orthorhombic Hf1 Nb5 [Cmmm] | r2SCAN | imaginary part of the interband dielectric function at 0.5 eV 136 | imaginary part of the interband dielectric function at 0.75 eV 69 | imaginary part of the interband dielectric function at 1 eV 39 | imaginary part of the interband dielectric function at 1.25 eV 23 | imaginary part of the interband dielectric function at 1.5 eV 18 | imaginary part of the interband dielectric function at 2 eV 13
Pd4AgP [C2/c] | r2SCAN | imaginary part of the interband dielectric function at 0.5 eV 70 | imaginary part of the interband dielectric function at 0.75 eV 41 | imaginary part of the interband dielectric function at 1 eV 32 | imaginary part of the interband dielectric function at 1.25 eV 24 | imaginary part of the interband dielectric function at 1.5 eV 18 | imaginary part of the interband dielectric function at 2 eV 16
SrRh2Ge [Cmcm] | r2SCAN | imaginary part of the interband dielectric function at 3 eV 13 | imaginary part of the interband dielectric function at 5 eV 4.8
orthorhombic Ag1 Au5 Cu6 [Cmmm] | r2SCAN | imaginary part of the interband dielectric function at 0.5 eV 36 | imaginary part of the interband dielectric function at 0.75 eV 14 | imaginary part of the interband dielectric function at 1 eV 5.5 | imaginary part of the interband dielectric function at 1.25 eV 2.8 | imaginary part of the interband dielectric function at 1.5 eV 2.0 | imaginary part of the interband dielectric function at 2 eV 6.3
tetragonal Ca1 Ge2 Pd1 Pt1 [P4/nmm] | r2SCAN | imaginary part of the interband dielectric function at 3 eV 5.7 | imaginary part of the interband dielectric function at 5 eV 6.1
Ca2NiGa3 [Cm] | r2SCAN | imaginary part of the interband dielectric function at 3 eV 12 | imaginary part of the interband dielectric function at 5 eV 5.6
Ca2Pd3InGa4 [P-4m2] | r2SCAN | imaginary part of the interband dielectric function at 3 eV 5.0 | imaginary part of the interband dielectric function at 5 eV 5.5
AgAu2In2 [P4/mbm] | r2SCAN | imaginary part of the interband dielectric function at 3 eV 4.6 | imaginary part of the interband dielectric function at 5 eV 2.9
HfPtZn2 [Cmcm] | r2SCAN | imaginary part of the interband dielectric function at 0.5 eV 92 | imaginary part of the interband dielectric function at 0.75 eV 51 | imaginary part of the interband dielectric function at 1 eV 36 | imaginary part of the interband dielectric function at 1.25 eV 29 | imaginary part of the interband dielectric function at 1.5 eV 24 | imaginary part of the interband dielectric function at 2 eV 15
Sc8NSe3S3 [R-3m] | r2SCAN | imaginary part of the interband dielectric function at 3 eV 5.4 | imaginary part of the interband dielectric function at 5 eV 5.8
cubic Pr1 Tl3 [Pm-3m] | r2SCAN | imaginary part of the interband dielectric function at 0.5 eV 94 | imaginary part of the interband dielectric function at 0.75 eV 58 | imaginary part of the interband dielectric function at 1 eV 40 | imaginary part of the interband dielectric function at 1.25 eV 33 | imaginary part of the interband dielectric function at 1.5 eV 26 | imaginary part of the interband dielectric function at 2 eV 19
monoclinic NiS2 (nickel disulphide) [P21/c] | r2SCAN+rVV10 | imaginary part of the interband dielectric function at 0.5 eV 0.05 | imaginary part of the interband dielectric function at 0.75 eV 0.82 | imaginary part of the interband dielectric function at 1 eV 5.5 | imaginary part of the interband dielectric function at 1.25 eV 12 | imaginary part of the interband dielectric function at 1.5 eV 18 | imaginary part of the interband dielectric function at 2 eV 11
orthorhombic Ca1 N1 P1 Ru2 [Cmcm] | r2SCAN | imaginary part of the interband dielectric function at 0.5 eV 33 | imaginary part of the interband dielectric function at 0.75 eV 39 | imaginary part of the interband dielectric function at 1 eV 38 | imaginary part of the interband dielectric function at 1.25 eV 28 | imaginary part of the interband dielectric function at 1.5 eV 22 | imaginary part of the interband dielectric function at 2 eV 22
CdBiSb [P-1] | r2SCAN+rVV10 | imaginary part of the interband dielectric function at 3 eV 16 | imaginary part of the interband dielectric function at 5 eV 4.3
cubic Fe4 Mo1 Ru1 [F-43m] | r2SCAN | imaginary part of the interband dielectric function at 3 eV 20 | imaginary part of the interband dielectric function at 5 eV 9.5
La4NS3 [I4/mmm] | r2SCAN | imaginary part of the interband dielectric function at 3 eV 3.1 | imaginary part of the interband dielectric function at 5 eV 4.7